With r²SCAN, we obtain for tetragonal TiSrAsF in #129 a DOS at the Fermi level of 0.21 per eV per atom.
With r²SCAN, we obtain for rhombohedral Ag3Rb11O5 in #160 (wavelength: 633, thickness: 10) a plasma energy (minimum over polarisation directions) of 0.00 eV, a ratio of the second-largest to the largest principal plasma energy of 1, an energy width ΔE of the transparent range above the lowest plasmon resonance of 1.02 eV, an optical reflectance for 633 nm light of 8 %, a plasmonic figure of merit −ε′/ε″ at 633 nm of 0.00 and a perceptual lightness L* of 30.
With r²SCAN, we obtain for monoclinic Sn2Hg2Sr in #12 a nearest-neighbour Hg–Sn distance of 2.85 Å and a nearest-neighbour Sr–Hg distance of 3.49 Å.
Calculations on tetragonal Ga3ZnSr in #107 with r²SCAN yield a ratio of absorption cross-section to particle volume for a small sphere suspended in water at wavelengths of 400 to 700 nm of 12 μm²/μm³ and a ratio of absorption cross-section to particle volume for a small sphere suspended in water at wavelengths of 700 to 1350 nm of 5.4 μm²/μm³.
Calculations on the ZrNi2Si2/AlGaN2(000-1) contact with r²SCAN yield an interfacial energy of 0.44 J m-2.
With HSE06 + SOC, we obtain for mobile electrons in rhombohedral GaCdPS in #160 a Seebeck coefficient (1e+18 cm⁻³ doping, 600 K) of -331 uV/K, a Seebeck coefficient (1e+19 cm⁻³ doping, 600 K) of -152 uV/K and a Seebeck coefficient (1e+20 cm⁻³ doping, 600 K) of -56 uV/K.
With r²SCAN, we obtain for TiRh2Cu in P4/mmm an ω_p of 4.01 eV, an RMS Fermi velocity of 2.79 ×10⁵ m/s, a ρ·λ of 9.97 ×10⁻¹⁶ Ω m², a smallest principal plasma frequency of 3.26 eV, a maximum plasma frequency of 4.33 eV and a ρ_0λ along the best axis of 8.39 ×10⁻¹⁶ Ω m².
With GGA-PBEsol, we obtain for KUF6 in R-3 a Hill shear modulus of 5.83 GPa, an aggregate Young's modulus Y (VRH) of 14.99 GPa, a c11 of 27.49 GPa, a c12 of 12.99 GPa, a c13 of 3.25 GPa and a c33 of 17.13 GPa.